{"formula": "K2Tl3PuO6", "sg": "C2/m", "xc": "r2SCAN", "n-type DOS effective mass [m_e]": 2.9, "CB effective density of states at room temperature [per cm³]": 1.3e+20, "energy separation to the next conduction band of the same spin [eV]": 0.04, "effective hole mass [m_e]": 1.1, "hole density-of-states effective mass [m_e]": 1.1, "effective density of states at the valence band edge at room temperature [per cm³]": 3.1e+19}
{"formula": "NbAsO4", "sg": "P-1", "xc": "r2SCAN", "n-type DOS effective mass [m_e]": 2.8, "CB effective density of states at room temperature [per cm³]": 1.2e+20, "gap to the next-higher conduction band [eV]": 0.03, "effective hole mass [m_e]": 2.4, "hole density-of-states effective mass [m_e]": 2.7, "effective density of states at the valence band edge at room temperature [per cm³]": 1.1e+20}
{"formula": "Zn2Ge3O8", "sg": "P4_332", "xc": "r2SCAN", "n-type DOS effective mass [m_e]": 0.29, "CB effective density of states at room temperature [per cm³]": 4e+18, "gap to the next-higher conduction band [eV]": 2.45, "effective hole mass [m_e]": 4.2, "hole density-of-states effective mass [m_e]": 13, "effective density of states at the valence band edge at room temperature [per cm³]": 1.1e+21}
{"formula": "LiNiSnO4", "sg": "Imma", "xc": "r2SCAN+U", "n-type DOS effective mass [m_e]": 3.4, "CB effective density of states at room temperature [per cm³]": 1.5e+20, "energy separation to the next conduction band of the same spin [eV]": 0.00, "energy of the opposite-spin conduction band minimum above the CBM [eV]": 1.64, "effective hole mass [m_e]": 2.1, "hole density-of-states effective mass [m_e]": 1.8}
{"formula": "KVO2Cl", "sg": "P21/m", "xc": "r2SCAN+U", "n-type DOS effective mass [m_e]": 4.2, "CB effective density of states at room temperature [per cm³]": 2.2e+20, "energy separation to the next conduction band of the same spin [eV]": 0.04, "energy of the opposite-spin conduction band minimum above the CBM [eV]": 0.69, "effective hole mass [m_e]": 5.4, "hole density-of-states effective mass [m_e]": 10}
{"formula": "RbLiAl2Cl8", "sg": "R-3", "xc": "r2SCAN+rVV10", "n-type DOS effective mass [m_e]": 0.44, "CB effective density of states at room temperature [per cm³]": 7.3e+18, "gap to the next-higher conduction band [eV]": 1.05, "effective hole mass [m_e]": 8.7, "hole density-of-states effective mass [m_e]": 19, "effective density of states at the valence band edge at room temperature [per cm³]": 2.1e+21}
{"formula": "Ba3In2O5Te", "sg": "P4/mmm", "xc": "r2SCAN", "n-type DOS effective mass [m_e]": 0.21, "CB effective density of states at room temperature [per cm³]": 2.4e+18, "gap to the next-higher conduction band [eV]": 1.71, "effective hole mass [m_e]": 0.82, "hole density-of-states effective mass [m_e]": 5.2, "effective density of states at the valence band edge at room temperature [per cm³]": 3e+20}
{"formula": "Na5Li3Br8", "sg": "R-3m", "xc": "r2SCAN", "n-type DOS effective mass [m_e]": 0.34, "CB effective density of states at room temperature [per cm³]": 5.1e+18, "gap to the next-higher conduction band [eV]": 1.29, "effective hole mass [m_e]": 2.2, "hole density-of-states effective mass [m_e]": 6.6, "effective density of states at the valence band edge at room temperature [per cm³]": 4.2e+20}
{"formula": "FrVMo2O8", "sg": "P-3m1", "xc": "r2SCAN+U", "n-type DOS effective mass [m_e]": 12, "CB effective density of states at room temperature [per cm³]": 1.1e+21, "energy separation to the next conduction band of the same spin [eV]": 0.78, "effective hole mass [m_e]": 5.7, "hole density-of-states effective mass [m_e]": 9.7, "effective density of states at the valence band edge at room temperature [per cm³]": 7.6e+20}
{"formula": "RaFeRuO6", "sg": "P312", "xc": "r2SCAN+U", "n-type DOS effective mass [m_e]": 7.4, "CB effective density of states at room temperature [per cm³]": 5.1e+20, "energy separation to the next conduction band of the same spin [eV]": 0.27, "effective hole mass [m_e]": 1.8, "hole density-of-states effective mass [m_e]": 3.6, "effective density of states at the valence band edge at room temperature [per cm³]": 1.7e+20}
{"formula": "Cs10O3Br4", "sg": "I4/mmm", "xc": "r2SCAN+rVV10", "n-type DOS effective mass [m_e]": 0.41, "CB effective density of states at room temperature [per cm³]": 6.7e+18, "gap to the next-higher conduction band [eV]": 0.23, "effective hole mass [m_e]": 1.4, "hole density-of-states effective mass [m_e]": 5.9, "effective density of states at the valence band edge at room temperature [per cm³]": 3.6e+20}
{"formula": "Cd3TeO6", "sg": "R-3", "xc": "r2SCAN", "n-type DOS effective mass [m_e]": 0.25, "CB effective density of states at room temperature [per cm³]": 3e+18, "gap to the next-higher conduction band [eV]": 3.18, "effective hole mass [m_e]": 3.1, "hole density-of-states effective mass [m_e]": 11, "effective density of states at the valence band edge at room temperature [per cm³]": 9.5e+20}
{"formula": "Rb2NaAsCl6", "sg": "I4/m", "xc": "r2SCAN+rVV10", "n-type DOS effective mass [m_e]": 1.9, "CB effective density of states at room temperature [per cm³]": 6.6e+19, "gap to the next-higher conduction band [eV]": 0.64, "effective hole mass [m_e]": 3.1, "hole density-of-states effective mass [m_e]": 5.8, "effective density of states at the valence band edge at room temperature [per cm³]": 3.5e+20}
{"formula": "PbBiF7", "sg": "P21", "xc": "r2SCAN", "n-type DOS effective mass [m_e]": 1.3, "CB effective density of states at room temperature [per cm³]": 3.7e+19, "gap to the next-higher conduction band [eV]": 0.39, "effective hole mass [m_e]": 0.84, "hole density-of-states effective mass [m_e]": 1.1, "effective density of states at the valence band edge at room temperature [per cm³]": 3.1e+19}
{"formula": "SrBiBS4", "sg": "P21/m", "xc": "r2SCAN", "n-type DOS effective mass [m_e]": 2.2, "CB effective density of states at room temperature [per cm³]": 8.1e+19, "gap to the next-higher conduction band [eV]": 0.12, "effective hole mass [m_e]": 1.1, "hole density-of-states effective mass [m_e]": 1.5, "effective density of states at the valence band edge at room temperature [per cm³]": 4.6e+19}
{"formula": "C15H11Br2N3Zn", "sg": "C2/c", "xc": "r2SCAN+rVV10", "n-type DOS effective mass [m_e]": 4.5, "CB effective density of states at room temperature [per cm³]": 2.4e+20, "gap to the next-higher conduction band [eV]": 0.03, "effective hole mass [m_e]": 11, "hole density-of-states effective mass [m_e]": 11, "effective density of states at the valence band edge at room temperature [per cm³]": 8.6e+20}
{"formula": "NpOBr", "sg": "P4/nmm", "xc": "r2SCAN+rVV10", "n-type DOS effective mass [m_e]": 6.7, "CB effective density of states at room temperature [per cm³]": 4.3e+20, "energy separation to the next conduction band of the same spin [eV]": 0.06, "effective hole mass [m_e]": 12, "hole density-of-states effective mass [m_e]": 18, "effective density of states at the valence band edge at room temperature [per cm³]": 1.9e+21}
{"formula": "NaBa3IrO6", "sg": "R-3c", "xc": "r2SCAN", "n-type DOS effective mass [m_e]": 5.6, "CB effective density of states at room temperature [per cm³]": 3.3e+20, "energy separation to the next conduction band of the same spin [eV]": 0.00, "effective hole mass [m_e]": 27, "hole density-of-states effective mass [m_e]": 13, "effective density of states at the valence band edge at room temperature [per cm³]": 1.2e+21}
{"formula": "C3H5N7O5", "sg": "P2_1", "xc": "r2SCAN+rVV10", "n-type DOS effective mass [m_e]": 11, "CB effective density of states at room temperature [per cm³]": 8.6e+20, "gap to the next-higher conduction band [eV]": 0.00, "effective hole mass [m_e]": 44, "hole density-of-states effective mass [m_e]": 28, "effective density of states at the valence band edge at room temperature [per cm³]": 3.7e+21}
{"formula": "FeOF", "sg": "I4_1/a", "xc": "r2SCAN+U", "n-type DOS effective mass [m_e]": 7.4, "CB effective density of states at room temperature [per cm³]": 5.1e+20, "energy separation to the next conduction band of the same spin [eV]": 0.00, "effective hole mass [m_e]": 3.0, "hole density-of-states effective mass [m_e]": 3.1, "effective density of states at the valence band edge at room temperature [per cm³]": 1.4e+20}
{"formula": "C3H10Cd2N2Se2", "sg": "Cmc2_1", "xc": "r2SCAN+rVV10", "n-type DOS effective mass [m_e]": 0.79, "CB effective density of states at room temperature [per cm³]": 1.7e+19, "gap to the next-higher conduction band [eV]": 1.43, "effective hole mass [m_e]": 2.7, "hole density-of-states effective mass [m_e]": 3.9, "effective density of states at the valence band edge at room temperature [per cm³]": 1.9e+20}
{"formula": "Sr2MnTiO6", "sg": "Fm-3m", "xc": "r2SCAN+U", "n-type DOS effective mass [m_e]": 1.5, "CB effective density of states at room temperature [per cm³]": 4.4e+19, "energy separation to the next conduction band of the same spin [eV]": 0.16, "effective hole mass [m_e]": 1.8, "hole density-of-states effective mass [m_e]": 3.6, "effective density of states at the valence band edge at room temperature [per cm³]": 1.7e+20}
{"formula": "Sr2CrMoO6", "sg": "C2/m", "xc": "r2SCAN+U", "n-type DOS effective mass [m_e]": 3.9, "CB effective density of states at room temperature [per cm³]": 1.9e+20, "energy separation to the next conduction band of the same spin [eV]": 0.00, "effective hole mass [m_e]": 1.7, "hole density-of-states effective mass [m_e]": 3.2, "effective density of states at the valence band edge at room temperature [per cm³]": 1.4e+20}
{"formula": "Fr2SnBrCl5", "sg": "I4mm", "xc": "r2SCAN+rVV10", "n-type DOS effective mass [m_e]": 0.55, "CB effective density of states at room temperature [per cm³]": 1e+19, "gap to the next-higher conduction band [eV]": 3.55, "effective hole mass [m_e]": 2.4, "hole density-of-states effective mass [m_e]": 4.0, "effective density of states at the valence band edge at room temperature [per cm³]": 2e+20}